First-principles data

Ba2CuTeO6 (space group I4/mmm); r2SCANh; total spin moment: 0.00 μB per formula unit
HgVO3 (space group R-3c); r2SCAN; total spin moment: 1.0 μB per formula unit